Computed values

Sn3MgO4 [Amm2], +4.5% shear strain between [010] and [100] by rVV10 (remark: without LO-TO splitting) → highest zone-center phonon 552 cm-1
CsCl-type ScCu by GGA-PBEsol (remark: without LO-TO splitting) → highest zone-center phonon 194 cm-1
V3OF5 [No. 12] by PBEsol+U (remark: without LO-TO splitting) → highest zone-center phonon 520 cm-1
FeCN2 [No. 194] by r2SCAN+U (remark: without LO-TO splitting) → highest zone-center phonon 2222 cm-1